BaCaMg₂Ni (P4/mmm, tetragonal) / DFT (r2SCAN) / absorption cross section per unit volume of a small sphere in water from 400 to 700 nm 23 μm²/μm³ / absorption cross section per unit volume of a small sphere in water from 700 to 1350 nm 8.8 μm²/μm³
1T-NbSe2 (P-3m1) / r2SCAN+rVV10 / absorption cross section per unit volume of a small sphere in water from 400 to 700 nm 19 μm²/μm³ / absorption cross section per unit volume of a small sphere in water from 700 to 1350 nm 6.9 μm²/μm³
TiTaW₆ (P4/mmm, tetragonal) / DFT (r2SCAN) / absorption cross section per unit volume of a small sphere in water from 400 to 700 nm 12 μm²/μm³ / absorption cross section per unit volume of a small sphere in water from 700 to 1350 nm 4.6 μm²/μm³
Sr2MgPt4Si3 (P-4m2) / DFT (r2SCAN) / absorption cross section per unit volume of a small sphere in water from 400 to 700 nm 27 μm²/μm³ / absorption cross section per unit volume of a small sphere in water from 700 to 1350 nm 6.9 μm²/μm³